We ran r2SCAN on SrAu11Zn (space group C2/m) and found that its states at Fermi level with spin-orbit coupling is 0.28 per eV per atom.
When gallium(III) phosphate (space group R-3, #148) is calculated with r2SCAN, the mean electron effective mass is 0.66 m_e.